Simulation summary

1. Ca2Au5Ga3 [Cmc2_1]: r²SCAN states at the Fermi level 0.35 per eV per atom
2. Sr2MgIn [P4/mmm]: r²SCAN permittivity at 633 nm (ε1) -6.1, permittivity at 633 nm (ε2) 16
3. Pd2Cu2Sn [I4mm], same cell size and shape as Au2Cu2Sn: HSE06 lowest optical phonon at the zone centre (negative if imaginary) 59.76 cm⁻¹
4. Sr2MgGa2As4 [C2/m]: r²SCAN bulk modulus 50 GPa
5. NaLiB4O7 (lithium sodium tetraborate) [Fdd2]: r²SCAN (remark: signs depend on the cell's orientation) Pockels coefficient (r23) 0.74 pm/V, Pockels coefficient (r51) 0.60 pm/V, Pockels coefficient (r42) 0.56 pm/V, Pockels coefficient (r33) -0.30 pm/V, Pockels coefficient (r13) 0.26 pm/V
6. Tl2PdSe2 [Pbam]: r2SCAN+rVV10 reflectance (450 nm) 42 %, reflectance (550 nm) 42 %, reflectance (633 nm) 47 %, reflectance (650 nm) 49 %
7. CePaSi2O8 [I-4m2]: r²SCAN site moments (Ce) 0.73 μB, site moments (Pa) 0.20 μB
8. C9H7BN10 [P-1]: r2SCAN+rVV10 energy above hull 383 meV/atom, cohesive energy 5.06 eV/atom, density 1.56 g/cm³